DFT results

| Compound | Space group | System | Method | Remark | Result |
|---|---|---|---|---|---|
| LiCaSb | Pnma | - | HSE06 + spin-orbit coupling | - | intrinsic Seebeck coefficient along the a axis at 600 K 660 μV K⁻¹; intrinsic Seebeck coefficient along the a axis at 900 K 422 μV K⁻¹; S<sub>b</sub> (undoped, 600 K) -328 μV K⁻¹; S<sub>b</sub> (undoped, 900 K) -217 μV K⁻¹ |
| TiCo<sub>2</sub>Ga<sub>5</sub> | I4/mmm | - | r²SCAN | - | spontaneous magnetization 0.076 T; spin polarization ratio at the Fermi level 22 % |
| Ag on Ge(110) | - | - | r²SCAN | - | specific interfacial energy 0.83 J/m2 |
| AgCuAl<sub>2</sub>S<sub>4</sub> | I-42m | Al on the Cu site (AlCu) | HSE06 | further charges may be stable | trap level E<sub>t</sub> − E<sub>v</sub> (+2/0) 1.78 eV; trap depth E<sub>c</sub> − E<sub>t</sub> (+2/0) 0.79 eV |
| Ta<sub>2</sub>Ga<sub>3</sub> | C2/m | - | r²SCAN | - | 46 component of the elastic stiffness tensor in Voigt notation -3.0 GPa |
| Hf<sub>2</sub>Co<sub>2</sub>Ni | Immm | - | r²SCAN | - | T<sub>MF</sub> 277 K; paramagnetic Curie temperature θ<sub>p</sub> 178 K; magnon bandwidth 581 meV |
| trigonal AgC2N3 | P3121 | +3% uniaxial strain along [1-100] | HSE06 | - | calculated energy band gap 4.54 eV |
| LaRh<sub>3</sub>Si<sub>7</sub> | R-3c | - | r²SCAN | - | shortest Rh–Si distance 2.44 angstrom; shortest La–Rh distance 3.12 angstrom |
| Mn3ZnC2 | P63/mmc | - | r²SCAN | - | Mn-3d N(E<sub>F</sub>) per eV per Mn atom 0.52; Zn-3d N(E<sub>F</sub>) per eV per Zn atom 0.010; C-2p N(E<sub>F</sub>) per eV per C atom 0.12 |
| BaSrSn2Bi | Imm2 | - | r2SCAN+rVV10 | - | V<sub>zz</sub>(Ba) 5.07 ×10²¹ V/m²; barium electric field gradient (EFG) asymmetry parameter 0.49; magnitude of C<sub>Q</sub>(Ba) 28.9 MHz; Ba NQR frequency ν<sub>NQR</sub> (highest line) 15.0 MHz; V<sub>zz</sub>(Sr) 3.84 ×10²¹ V/m²; strontium electric field gradient (EFG) asymmetry parameter 0.41 |
| YRuIn5 | P4/mmm | (102) surface | r²SCAN | - | work function φ 4.02 eV |
| V2CoRh9 | P4/mmm | - | r²SCAN | - | mean Bader atomic volume of vanadium 9.0 Å³; mean Bader atomic volume of cobalt 10.4 Å³; mean Bader atomic volume of rhodium 14.7 Å³ |
| CsNpSnSe<sub>3</sub> | P2<sub>1</sub>/m | - | HSE06 | - | calculated energy band gap 1.20 eV |
| Cs<sub>2</sub>PtH<sub>2</sub> | I4/mmm | - | PET-MAD-S 1.6+D3(BJ) (machine-learned potential) | - | elastic stiffness constant C<sub>44</sub> 3.14 GPa; maximum zone-centre vibrational frequency of the computational cell 1947 cm⁻¹; Poisson's ratio (Hill) 0.293 |
| Ca<sub>8</sub>As<sub>5</sub>P | I-4 | - | r2SCAN+rVV10 | - | B<sub>0</sub> 51 GPa |
| Cs<sub>2</sub>SrCaBr<sub>6</sub> | Fm-3m | - | PBEsol | - | E<sub>f</sub> -2.12 eV per atom |
| Ni2Te | P63/mmc | - | r²SCAN | - | volume per atom 15.5 Å³ per atom |
| BaBi<sub>2</sub>O<sub>4</sub> | C2/m | interstitial H (H<sub>i</sub>), in the growth that favours it most | r2SCAN+rVV10 with HSE06 band edges | - | E<sub>form</sub> (E<sub>F</sub> at midgap) -0.06 eV |
| Ti<sub>3</sub>B<sub>4</sub> | Immm | dilute Mg dopant on a Ti site (MgTi) | r²SCAN | with a chemical potential of -0.26 eV for the replaced atom | E<sub>sol</sub> relative to the pure solute element 2.43 eV |
| Y3PdAl5 | P-62m | - | PBEsol | - | E<sub>f</sub> -0.68 eV per atom |
| Co<sub>2</sub>(TeO<sub>3</sub>)Cl<sub>2</sub> | P2<sub>1</sub>/m | - | r2SCAN+U+rVV10 | - | 46 component of the elastic stiffness tensor in Voigt notation -0.3 GPa |
| Ni<sub>5</sub>Al<sub>2</sub>Si | Pbam | - | r²SCAN | - | 11 component of the elastic stiffness tensor in Voigt notation 353 GPa; 12 component of the elastic stiffness tensor in Voigt notation 103 GPa; 13 component of the elastic stiffness tensor in Voigt notation 135 GPa; 22 component of the elastic stiffness tensor in Voigt notation 323 GPa; 23 component of the elastic stiffness tensor in Voigt notation 167 GPa; 33 component of the elastic stiffness tensor in Voigt notation 295 GPa |
| Lu<sub>3</sub>ScO<sub>6</sub> | R-3 | F dopant on an O site (FO), site 18f at 0.03 0.21 0.4 | r2SCAN with HSE06 band edges | - | ZPL for capture of a valence-band hole (initial charge state 0) 5.11 eV; relaxation energy for hole capture in charge state 0 1.15 eV; mean phonon energy ħω for hole capture at q = 0 54 meV; lower-bound estimate of the Huang–Rhys parameter S for hole trapping in charge state 0 21.2; classical hole capture barrier (q = 0) 3.40 eV; luminescence band maximum for radiative capture of a hole by the defect with charge 0 3.96 eV |
| BaTiO<sub>3</sub>/K<sub>x</sub>Ag<sub>1−x</sub>TaO<sub>3</sub> (x = 0.5) interface on SrTiO<sub>3</sub>(001) | - | - | a dielectric-dependent hybrid + spin-orbit coupling | - | barrier height for holes going from BaTiO<sub>3</sub> to K<sub>0.5</sub>Ag<sub>0.5</sub>TaO<sub>3</sub> 0.0613 eV; calculated energy gap of BaTiO<sub>3</sub> 3.20 eV; calculated energy gap of K<sub>0.5</sub>Ag<sub>0.5</sub>TaO<sub>3</sub> 3.50 eV |
| Y<sub>3</sub>Au<sub>4</sub>Ga<sub>4</sub> | Immm | - | r²SCAN | - | C<sub>abs</sub>/V of a small sphere in water (400–700 nm) 21 μm²/μm³; C<sub>abs</sub>/V of a small sphere in water (700–1350 nm) 5.8 μm²/μm³ |
| 4H-SiC | - | F-N pair (F<sub>C</sub>–N<sub>i</sub>) | HSE06 | F_C–N_i(+2) can rearrange into a lower defect; F_C–N_i can rearrange into a lower defect | trap level E<sub>t</sub> − E<sub>v</sub> (+2/+1) 0.13 eV; trap depth E<sub>c</sub> − E<sub>t</sub> (+2/+1) 3.01 eV |
| CrMn<sub>3</sub>Pt<sub>12</sub> | P4/mmm | - | r²SCAN | - | electronic density of states at the Fermi level N(E<sub>F</sub>) 0.83 per eV per atom |
| BaSr2Mg2Ga2 | R-3m | - | r²SCAN | - | plasma energy ħω_p 1.98 eV; root mean square (RMS) electron velocity on the Fermi surface 3.27 ×10⁵ m/s; figure of merit ρ<sub>0λ</sub> 45.5 ×10⁻¹⁶ Ω m²; lowest free-carrier plasma energy 1.73 eV; largest intraband plasma frequency 2.10 eV; ρλ product along the best axis 40.7 ×10⁻¹⁶ Ω m² |
| ZrTi<sub>3</sub>S<sub>8</sub> | R-3m | - | r²SCAN | - | lattice constant a 6.966 angstrom; c lattice constant 17.77 angstrom; density 3.277 g/cc; mean nearest-neighbour distance 2.445 angstrom; d<sub>min</sub>(Zr–first shell) 2.550 angstrom; longest Zr–neighbour distance in the first coordination sphere 2.550 angstrom |
| SrIr<sub>4</sub>B<sub>4</sub> | P4<sub>2</sub>/n | - | r2SCAN with the coupling to phonons | - | electronic heat capacity coefficient γ<sub>el</sub> (r2SCAN functional) 19.49 mJ/(mol K²) |
| Cs2SnIBr3 | I4mm | - | r2SCAN+rVV10 | - | V<sub>zz</sub>(Sn) -0.82 ×10²¹ V/m²; tin electric field gradient (EFG) asymmetry parameter 0.00; V<sub>zz</sub>(I) 13.6 ×10²¹ V/m²; iodine electric field gradient (EFG) asymmetry parameter 0.00; magnitude of C<sub>Q</sub>(I) 226 MHz; I NQR frequency ν<sub>NQR</sub> (highest line) 67.7 MHz |
| Ca<sub>2</sub>Zn<sub>2</sub>Ge | C2/m | - | r²SCAN | - | R(450 nm) 47 %; R(550 nm) 49 %; R(633 nm) 48 %; R(650 nm) 48 % |